Calculated properties

r2SCAN run on K3CrO3F3 [R3, rhombohedral] finished: electron density of states mass = 4.5 m_e, effective density of conduction states at 300 K = 2.4e+20 per cm³, distance to the next conduction band = 0.11 eV, hole density of states mass = 37 m_e, effective density of valence states at 300 K = 5.7e+21 per cm³, distance to the next valence band = 0.14 eV
r2SCAN+rVV10 run on BaSr3P2Br2 [Cm, monoclinic] finished: electron density of states mass = 1.0 m_e, effective density of conduction states at 300 K = 2.6e+19 per cm³, distance to the next conduction band = 0.53 eV, hole mass = 4.6 m_e, hole density of states mass = 8.7 m_e, effective density of valence states at 300 K = 6.4e+20 per cm³
r2SCAN run on Ga2Al2As2O9 [Pbam, orthorhombic] finished: electron density of states mass = 0.85 m_e, effective density of conduction states at 300 K = 2e+19 per cm³, distance to the next conduction band = 0.81 eV, hole mass = 4.6 m_e, hole density of states mass = 6.9 m_e, effective density of valence states at 300 K = 4.5e+20 per cm³
r2SCAN run on Gd3OsO7 [Amm2, orthorhombic] finished: electron density of states mass = 1.0 m_e, effective density of conduction states at 300 K = 2.6e+19 per cm³, distance to the next conduction band of its spin = 0.40 eV, distance to the conduction bottom of the other spin = 0.02 eV, hole mass = 4.0 m_e, hole density of states mass = 7.7 m_e
r2SCAN run on LuPuO4 [P4/mmm, tetragonal] finished: electron density of states mass = 1.1 m_e, effective density of conduction states at 300 K = 3e+19 per cm³, distance to the next conduction band of its spin = 0.13 eV, distance to the conduction bottom of the other spin = 1.14 eV, hole mass = 1.0 m_e, hole density of states mass = 0.81 m_e
r2SCAN run on Y6MgSn2S14 [P3, trigonal] finished: electron density of states mass = 2.9 m_e, effective density of conduction states at 300 K = 1.3e+20 per cm³, distance to the next conduction band = 0.21 eV, hole mass = 1.9 m_e, hole density of states mass = 2.6 m_e, effective density of valence states at 300 K = 1.1e+20 per cm³
r2SCAN+rVV10 run on TmSc2In3Se6 [C2/m] finished: electron density of states mass = 2.8 m_e, effective density of conduction states at 300 K = 1.2e+20 per cm³, distance to the next conduction band = 0.01 eV, hole mass = 0.22 m_e, hole density of states mass = 0.26 m_e, effective density of valence states at 300 K = 3.4e+18 per cm³
r2SCAN+rVV10 run on KLiAl2Cl8 [R-3] finished: electron density of states mass = 0.44 m_e, effective density of conduction states at 300 K = 7.3e+18 per cm³, distance to the next conduction band = 1.10 eV, hole mass = 8.4 m_e, hole density of states mass = 18 m_e, effective density of valence states at 300 K = 1.9e+21 per cm³
r2SCAN run on Na2GePoO6 [P-31c, trigonal] finished: electron density of states mass = 0.53 m_e, effective density of conduction states at 300 K = 9.8e+18 per cm³, distance to the next conduction band = 0.33 eV, hole mass = 17 m_e, hole density of states mass = 31 m_e, effective density of valence states at 300 K = 4.3e+21 per cm³
r2SCAN+U+rVV10 run on Ga2TiF6 [C2/m] finished: electron density of states mass = 27 m_e, effective density of conduction states at 300 K = 3.4e+21 per cm³, distance to the next conduction band = 0.00 eV, hole mass = 1.6 m_e, hole density of states mass = 3.6 m_e, effective density of valence states at 300 K = 1.7e+20 per cm³
r2SCAN+rVV10 run on BiHgInS4 [Imma, orthorhombic] finished: electron density of states mass = 0.34 m_e, effective density of conduction states at 300 K = 5e+18 per cm³, distance to the next conduction band = 0.09 eV, hole mass = 1.5 m_e, hole density of states mass = 4.8 m_e, effective density of valence states at 300 K = 2.7e+20 per cm³
r2SCAN+U run on BaCuCrF7 [C2, monoclinic] finished: electron density of states mass = 12 m_e, effective density of conduction states at 300 K = 1.1e+21 per cm³, distance to the next conduction band of its spin = 0.00 eV, hole mass = 28 m_e, hole density of states mass = 22 m_e, effective density of valence states at 300 K = 2.6e+21 per cm³
r2SCAN+rVV10 run on InGaP2S8 [P222] finished: electron density of states mass = 6.8 m_e, effective density of conduction states at 300 K = 4.4e+20 per cm³, distance to the next conduction band = 0.14 eV, hole mass = 1.7 m_e, hole density of states mass = 1.6 m_e, effective density of valence states at 300 K = 4.9e+19 per cm³
r2SCAN+rVV10 run on C26H34O8 [P1] finished: electron density of states mass = 21 m_e, effective density of conduction states at 300 K = 2.4e+21 per cm³, distance to the next conduction band = 0.23 eV, hole mass = 30 m_e, hole density of states mass = 9.9 m_e, effective density of valence states at 300 K = 7.8e+20 per cm³
r2SCAN+rVV10 run on Cs2TeI2Br4 [I4/mmm] finished: electron density of states mass = 0.94 m_e, effective density of conduction states at 300 K = 2.3e+19 per cm³, distance to the next conduction band = 1.10 eV, hole mass = 1.0 m_e, hole density of states mass = 1.2 m_e, effective density of valence states at 300 K = 3.2e+19 per cm³
r2SCAN+rVV10 run on CuN4H12I4 [C2/m, monoclinic] finished: electron density of states mass = 14 m_e, effective density of conduction states at 300 K = 1.3e+21 per cm³, distance to the next conduction band of its spin = 0.00 eV, distance to the conduction bottom of the other spin = 0.00 eV, hole mass = 2.9 m_e, hole density of states mass = 2.4 m_e
r2SCAN+rVV10 run on InF [P63/m, hexagonal] finished: electron density of states mass = 1.9 m_e, effective density of conduction states at 300 K = 6.8e+19 per cm³, distance to the next conduction band = 0.00 eV, hole mass = 0.46 m_e, hole density of states mass = 0.90 m_e, effective density of valence states at 300 K = 2.2e+19 per cm³
r2SCAN run on Cr2PaIO8 [Cmmm, orthorhombic] finished: electron density of states mass = 2.2 m_e, effective density of conduction states at 300 K = 8.2e+19 per cm³, distance to the next conduction band of its spin = 0.16 eV, hole mass = 1.1 m_e, hole density of states mass = 1.5 m_e, effective density of valence states at 300 K = 4.4e+19 per cm³
r2SCAN+rVV10 run on Ba6AuP3 [P21/m, monoclinic] finished: electron density of states mass = 1.2 m_e, effective density of conduction states at 300 K = 3.3e+19 per cm³, distance to the next conduction band = 0.00 eV, hole mass = 1.3 m_e, hole density of states mass = 3.5 m_e, effective density of valence states at 300 K = 1.7e+20 per cm³
r2SCAN+rVV10 run on Li3IBr2 [Imm2, orthorhombic] finished: electron density of states mass = 0.39 m_e, effective density of conduction states at 300 K = 6.2e+18 per cm³, distance to the next conduction band = 1.23 eV, hole mass = 1.2 m_e, hole density of states mass = 3.1 m_e, effective density of valence states at 300 K = 1.4e+20 per cm³
r2SCAN run on NaEu(CO3)2 [Pmc21, orthorhombic] finished: electron density of states mass = 7.4 m_e, effective density of conduction states at 300 K = 5.1e+20 per cm³, distance to the next conduction band of its spin = 0.00 eV, distance to the conduction bottom of the other spin = 4.17 eV, hole mass = 7.2 m_e, hole density of states mass = 5.7 m_e
r2SCAN+U run on SmErCr2O8 [F222, orthorhombic] finished: electron density of states mass = 5.5 m_e, effective density of conduction states at 300 K = 3.3e+20 per cm³, distance to the next conduction band of its spin = 0.21 eV, distance to the conduction bottom of the other spin = 0.65 eV, hole mass = 5.7 m_e, hole density of states mass = 5.8 m_e
r2SCAN+rVV10 run on C8H16Cl2S2Se [C2/c] finished: electron density of states mass = 2.5 m_e, effective density of conduction states at 300 K = 9.7e+19 per cm³, distance to the next conduction band = 0.15 eV, hole mass = 7.1 m_e, hole density of states mass = 11 m_e, effective density of valence states at 300 K = 9e+20 per cm³
r2SCAN run on NaAc2NbO6 [P21/c, monoclinic] finished: electron density of states mass = 2.4 m_e, effective density of conduction states at 300 K = 9.1e+19 per cm³, distance to the next conduction band = 0.16 eV, hole mass = 4.4 m_e, hole density of states mass = 8.4 m_e, effective density of valence states at 300 K = 6.2e+20 per cm³